Computed values

crystal, space group, method, mean nearest-neighbour (NN) distance of phosphorus for a coordination number of 4 [Å], mean nearest-neighbour (NN) distance of antimony for a coordination number of 4 [Å]
ZnBeSi2Sb2P2, #5, GGA-PBEsol, 2.305, 2.509